1. Ti2Co2IrPtZn2 (P-4m2): DFT-r2SCAN elastic constant (C11) 315 GPa, elastic constant (C12) 89.9 GPa, elastic constant (C13) 169 GPa, elastic constant (C33) 235 GPa, elastic constant (C44) 117 GPa, elastic constant (C66) 36.2 GPa
2. monoclinic GaO8V3 (Cm): PBE0 volume 11.3 Å³ per atom
3. monoclinic Br2Cs (C2/m), lattice parameters set to FrBr2 values: DFT-PBEsol lowest optical phonon at the zone centre (negative if imaginary) 13.19 cm⁻¹
4. α-Hg2MoO4 (C2/c): r2SCAN+rVV10 (remark: without LO-TO splitting) highest zone-center phonon 891 cm⁻¹
5. monolayer WTeSe stacked on monolayer SnSe: HSE06 with r2SCAN's spin-orbit shift computed lower sheet's gap 1.51 eV, computed upper sheet's gap 1.49 eV
6. orthorhombic Al5Fe6Mo (Immm): DFT-r2SCAN shear modulus 71.9 GPa, Young's modulus 180 GPa, Poisson ratio 0.25, density 6.18 g/cm³, hydrostatic bulk modulus 122 GPa, universal anisotropy index 2.3
7. monoclinic Al2Cu2S3Te (C2), Zn interstitial: r2SCAN, against HSE06's band edges defect's donor level, below the conduction-band bottom 1.30 eV
8. AgGaS2 (P3m1): DFT-r2SCAN highest zone-centre vibration of the computed cell 367.1 cm⁻¹
9. rhombohedral CdMn3O4 (R-3m): HISS magnetic moment 0.00 μB per atom
10. stibnite (S3Sb2): r2SCAN+rVV10 bulk over shear modulus 1.70, longitudinal sound speed 3.35 km/s, transverse sound speed 1.92 km/s, mean sound speed 2.13 km/s, Debye temperature 218 K, minimum lattice thermal conductivity 0.47 W/(m K); vs measured: Debye temperature = 310 K (orthorhombic)
11. BaHf(BO3)2 (R-3c), Hf on Ba's site: DFT-HSE06 transition level above valence band (-1/-2) 5.53 eV, transition level below conduction band (-1/-2) 1.06 eV, transition level above valence band (-2/-3) 6.03 eV, transition level below conduction band (-2/-3) 0.57 eV, transition level above valence band (-3/-4) 6.30 eV, transition level below conduction band (-3/-4) 0.30 eV
12. tetragonal Au2CaPd (P4/mmm): DFT-r2SCAN reflectance (450 nm) 44 %, reflectance (550 nm) 53 %, reflectance (633 nm) 66 %, reflectance (650 nm) 68 %
13. cubic FeIr (Pm-3m): DFT-r2SCAN sizes of spin moments (with spin-orbit coupling, Fe) 3.33 μB
14. triclinic Fe4O9Ti2 (P1): r2SCAN+U magnetic moment 0.33 μB per atom
15. orthorhombic Al8CrRh2 (Immm): DFT-r2SCAN states at the Fermi level per eV per atom of its element (Cr 3d) 0.59, states at the Fermi level per eV per atom of its element (Rh 4d) 0.17, states at the Fermi level per eV per atom of its element (Al 3p) 0.092
16. orthorhombic CaSe4Sn2 (Cmcm): r2SCAN+rVV10 states at Fermi level with spin-orbit coupling 0.25 per eV per atom